Calculated properties

Calculations on GeSe2 [P-3m1, #164] with vdW-DF3-opt2 yield a sliding energy barrier of 3.22 meV/Å^2 and an interlayer slip barrier (harder-to-shear interface if there are two) of 3.22 meV/Å^2.